Within HSE06, substitutional Hf on the Tb site in tetragonal TbPO4 in I4_1/amd, no. 141 (remark: 4f levels left out) is found to have a trap level E_t − E_v (0/+) of 5.80 eV, a donor ionization energy (0/+) of 2.08 eV, an acceptor ionization energy (−/0) of 7.45 eV and a trap depth E_c − E_t (−/0) of 0.43 eV.